Calculated properties

According to PET-MAD-S 1.6 (machine-learned potential), Pd$_3$Sn$_4$ (space group R$\bar{3}$m) has a unit cell volume (hexagonal axes) of 445.1 Å³ and a number of atoms in the cell of 21.